First-principles data

Compound & Method & Remark & κ_min (Cahill-Pohl, 300 K) [W m⁻¹ K⁻¹] & Glass-limit thermal conductivity from Cahill's formula for T ≫ Θ_D [W m⁻¹ K⁻¹] & Longitudinal elastic wave speed [km/s] & Shear wave velocity [km/s] \\
\hline
melt-quenched amorphous GaSbSeS (atomic ratio Ga:Sb:Se:S = 29:18:29:24) & r2SCAN+rVV10 & a learned potential made the glass; its conductivities tend to be high & 0.41 & 0.42 & 3.18 & 1.77 \\
melt-quenched amorphous GeTeS (atomic ratio Ge:Te:S = 48:37:15) & r2SCAN+rVV10 & a learned potential made the glass; its conductivities tend to be high & 0.34 & 0.35 & 2.77 & 1.53 \\
melt-quenched amorphous Hf–Sr–Zr–O (18.9 at.% Hf, 11.1 at.% Sr, 7 at.% Zr and 63 at.% O) & r2SCAN+rVV10 & a learned potential made the glass & 0.79 & 0.86 & 4.48 & 2.28 \\
amorphous Sn71Ga29 oxide & r2SCAN+rVV10 & a learned potential made the glass & 0.99 & 1.1 & 5.46 & 2.77 \\
melt-quenched amorphous Ta–Si–O (22 at.% Ta, 7.7 at.% Si and 70.3 at.% O) & r2SCAN+rVV10 & a learned potential made the glass & 0.71 & 0.76 & 3.83 & 2.24 \\
melt-quenched amorphous Si–Y–Al–O–N (30.4 at.% Si, 8.9 at.% Y, 3 at.% Al, 16.2 at.% O and 41.6 at.% N) & r2SCAN+rVV10 & a learned potential made the glass & 1.3 & 1.7 & 7.68 & 4.31 \\
melt-quenched amorphous Si–P–O (24.7 at.% Si, 7.4 at.% P and 67.9 at.% O) & r2SCAN+rVV10 & a learned potential made the glass & 1.0 & 1.2 & 5.44 & 3.35 \\
amorphous Sn80Ge14Zn6 oxide & r2SCAN+rVV10 & a learned potential made the glass & 0.95 & 1.1 & 5.17 & 2.68 \\
melt-quenched amorphous In–Mg–O (29.8 at.% In, 12.8 at.% Mg and 57.4 at.% O) & r2SCAN+rVV10 & a learned potential made the glass & 0.95 & 1.1 & 5.28 & 2.61 \\
melt-quenched amorphous Si–Al–O–N (31.5 at.% Si, 8.4 at.% Al, 29.5 at.% O and 30.7 at.% N) & r2SCAN+rVV10 & a learned potential made the glass & 1.4 & 2.0 & 8.60 & 4.93 \\
melt-quenched amorphous SiAsSbSe (atomic ratio Si:As:Sb:Se = 25:7:10:58) & r2SCAN+rVV10 & a learned potential made the glass; its conductivities tend to be high & 0.26 & 0.27 & 2.25 & 1.22 \\
melt-quenched amorphous SiN:H (77 at.% Si, 11 at.% N and 12 at.% H, ρ = 2.251 g/cm³) & r2SCAN+rVV10 & a learned potential made the glass & 1.1 & 1.4 & 7.49 & 4.36 \\